Simulation summary

| crystal | symmetry | functional | result |
|---|---|---|---|
| Cd₃S₂Te | No. 186 | HSE06 | volume of the unit cell (12 atoms) 342.6 Å³; volume per atom 28.55 Å³ |
| C15 ScAl2 | Fd-3m | optB88-vdW | volume of the conventional unit cell (24 atoms) 433.4 Å³ |
| Rb₂Cs₂ThO₄ | No. 12 | r2SCAN+D4 | volume of the unit cell 433.5 Å³; number of atoms in the cell 18 |
| Ba3SrS4 | Cmmm | r2SCAN+rVV10 | unit-cell volume 500.6 Å³; number of atoms in the cell 16 |
| LaZnSi₂ | No. 11 | GGA-PBEsol | unit cell volume 154.8 Å³; number of formula units Z 2 |
| Ba₂CaAl₂As₄ | No. 12 | r²SCAN | cell volume V (18 atoms) 488.4 Å³ |
| BaCa₄Cu₂N₄ | No. 130 | HSE06 | unit cell volume 845.2 Å³; number of atoms in the cell 44 |
| B1 cadmium selenide | - | GGA-PBE | cell volume (Z = 4) 188.2 Å³; volume per atom 23.52 Å³ |
| CsRbCu₂H₄ | No. 216 | LDA | volume of the conventional unit cell (32 atoms) 457.4 Å³ |
| Mg₃La | No. 221 | PET-OMat-S (machine-learned potential) | unit-cell volume 112.5 Å³; number of formula units Z 1; volume per atom 28.12 Å³ |
| strontium gallate | No. 40 | HSE06 | unit cell volume 413.6 Å³; number of atoms in the cell 28 |
| Ga₂Al₄N₃As₃ | No. 8 | GGA-PBEsol | volume of the conventional unit cell (Z = 2) 384.4 Å³ |